First-principles data

Crystal; Symmetry; Theory; Remark; Net magnetic moment [μB per formula unit]
monoclinic Sn2Au4Ba3; C2/m; r²SCAN; -; 0.33
MgTi2Au; P21/m; r²SCAN; -; 0.00
D03 GaFe3; -; r²SCAN; -; 7.67
hexagonal Cu3Mn3SiP2; P-62m; r²SCAN; the magnetic order is undecided; 0.00
Sc2Si3; Fdd2; r²SCAN; -; 0.00
tetragonal Ti2NiLa4N7; I4mm; r²SCAN; the magnetic order is undecided; 0.00
tenorite (CuO); -; GGA-PBEsol; -; 0.00
KAgPdO2; Cmcm; HSE; -; 0.00
trigonal Cr3V2Si; P-3m1; r²SCAN; -; 0.00
Au7Sn2C; P-31m; r²SCAN; -; 0.00
monoclinic Ir6WV3; P2_1/m; r²SCAN; -; 0.00
PuMnH8; P4/nnc; r²SCAN; -; 0.00
tetragonal ReMnSr2Si2; P-4m2; DFT-LDA; another spin order may be lower; 2.53
monoclinic MnZnS2; Cm; AM05; -; 0.00
calcite-type InBO3; R-3c; r²SCAN; -; 0.00
monoclinic Mn3Li2TeO8; C2/c; r2SCAN+U; -; 0.00